Computed values

## HfHgLaAs3 (P2_1/m, monoclinic)
r2SCAN results
mean separation ⟨d⟩ between mercury and its 6 closest neighbors: 2.962 Å

## V2BaO2F8 (P-1, triclinic)
r2SCAN+rVV10 results
shortest V–O bond length: 1.57 Å
shortest V–F bond length: 1.79 Å
shortest Ba–F bond length: 2.74 Å

## ReZn16P7N24 (Pm, monoclinic)
r2SCANh results
net spin moment: 0.04 Bohr magnetons per atom

## WPt3Ni, (010) film, about 14 Å thick (on the ordered crystal's own axes)
HSE06 results
computed VBM–CBM gap: 0.00 eV

## Al7GaN8 (Cm, monoclinic), carbon substituting for nitrogen, site 2a at 0.81 0 1, in the growth that favours it most
r2SCAN with HSE06 band edges results
formation energy in the +3 charge state with the Fermi level at the valence band maximum: 2.79 eV
formation energy in the 0 charge state with the Fermi level at the valence band maximum: 3.50 eV
formation energy in the -1 charge state with the Fermi level at the valence band maximum: 5.29 eV

## SnZnAg2S3Te (Cm, monoclinic)
MACE-MPA-0 (machine-learned potential) results
incompressibility: 43 GPa

## TaZn2N3 (Cmc2_1, orthorhombic), oxygen substituting for nitrogen, site 8b at 0.16 0.17 0.38
r2SCAN with HSE06 band edges results
N_unpaired (q = +1): 0.00
N_unpaired (q = 0): 1
N_unpaired (q = -1): 0.00

## PtCaP2O7 (Imma, orthorhombic)
r2SCAN results
formation energy per atom: -2.31 eV/atom

## MnSiB (P2_1/m, monoclinic)
HSE06 results
largest unsigned sphere-projected magnetic moment among manganese sites: 2.05 μB

## double perovskite IrNd2NaO6(010) slab, O-terminated, with O and Nd beneath, from the bulk band edges
r2SCAN results
remark: 4f levels left out
surface IP: 4.33 eV

## Al5PtIr4 (P4/mmm, tetragonal)
r2SCAN results
real part of the dielectric constant at a wavelength of 633 nm: -3.5
Im(ε) at 633 nm: 11

## Pt(100) grown on Sr2TiO4(001), fit 2
r2SCAN+rVV10 results
remark: this method failed a lab check: work of separation
W_sep: 1.45 J m-2

## NbRuIrCo (Pmmm)
HSE06 results
incompressibility: 306 GPa

## Hf3ZrS8 (R-3m)
r2SCAN+rVV10 results
C11: 147 GPa
C12: 28.6 GPa
C13: 9.6 GPa
C33: 33.3 GPa
C44: 4.6 GPa
C14: 1.2 GPa

## HSO3F (P2_12_12_1, orthorhombic)
r2SCAN and r2SCAN+rVV10 results
electronic dielectric constant: 2.13
phonon contribution to the static permittivity: 1.38
refractive index: 1.46
birefringence Δn: 0.111
R (below Eg): 0.035
αe: 4.65 Å³ per formula unit

## P63/mmc Ru(10-11) on Fm-3m SrO(100)
r2SCAN+rVV10 results
remark: this method failed a lab check: work of separation
W_sep: 1.06 J m-2